Simulation summary

* Sn3N4 (P31c): r2SCAN meta-GGA unit cell volume (28 atoms) 474.3 Å³, volume per atom 16.94 Å³
* AgCuAl2O4 (C2/c): r²SCAN+rVV10 unit cell volume 331.2 Å³, number of formula units Z 4, volume per atom 10.35 Å³
* ordered Mg0.5Zn0.5SnTe2 (Pmm2): AM05 unit cell volume 281.7 Å³, number of atoms in the cell 8
* Ba3Ge2Si2 (C2/m): r2SCAN meta-GGA unit cell volume (14 atoms) 429.8 Å³
* Co8O2(TeO6)(AsO4)2 (P2_1/c): r²SCAN+U unit cell volume (Z = 2) 608.6 Å³, volume per atom 11.27 Å³
* Zn2Sb2O7 (C2/m): r2SCAN meta-GGA unit cell volume (22 atoms) 312.7 Å³
* ordered CdGeAs0.5P1.5 (C2): DFT-LDA unit cell volume (16 atoms) 355.4 Å³
* ordered Sn0.5Ge0.5Se0.5Te0.5 (R3m): rVV10 unit cell volume (hexagonal axes, 12 atoms) 351.2 Å³
* IrSbTe (P21/c): PET-MAD-S 1.6 (machine-learned potential) unit cell volume 280.8 Å³, number of formula units Z 4
* Pb4CdS5 (I4/m): DFT (PBEsol) unit cell volume (20 atoms) 490.9 Å³
* ordered HgSe0.4Te0.6 (I-4m2): PET-OMAD-S (machine-learned potential) unit cell volume 645.6 Å³, number of atoms in the cell 20
* Ta2Cr3Mn (R-3m): r2SCAN meta-GGA unit cell volume (hexagonal axes) 242.0 Å³, number of formula units Z 3, volume per atom 13.44 Å³
* HfTi2Zr3N4 (Cm): DFT (PBEsol) unit cell volume 261.9 Å³, number of formula units Z 2, volume per atom 13.09 Å³
* SrSi2-type barium silicide: r2SCAN meta-GGA unit cell volume 305.6 Å³, number of formula units Z 4
* CdHgSe2 (Cm): Stillinger-Weber (force field) unit cell volume 446.6 Å³, number of formula units Z 4, volume per atom 27.91 Å³
* MgAlAsSe (P3m1): HSE06 hybrid DFT unit cell volume (Z = 1) 88.92 Å³
* Fe3Si (Fm-3m): r2SCAN meta-GGA (remark: doubtful) unit cell volume (Z = 4) 177.7 Å³, volume per atom 11.10 Å³
* Cu3Sn (P63/mmc): DFT (PBE) unit cell volume 117.4 Å³, number of formula units Z 2
* bismuth disulfide (C2/m): r²SCAN+D3(BJ) unit cell volume 575.5 Å³, number of atoms in the cell 24
* fcc lanthanum metal: DFT (PBEsol) unit cell volume (4 atoms) 136.2 Å³, volume per atom 34.06 Å³
* Be5Si3P6Te2 (I-43m): HSE06 hybrid DFT unit cell volume 1138 Å³, number of formula units Z 4
* Cs6MgGe6Si2 (Fmm2): HSE06 hybrid DFT unit cell volume (180 atoms) 6822 Å³
* TlOs2VO8 (C2): r2SCAN meta-GGA unit cell volume 1036 Å³, number of atoms in the cell 72
* In3O2F5 (Pnma): r2SCAN meta-GGA unit cell volume (Z = 4) 467.2 Å³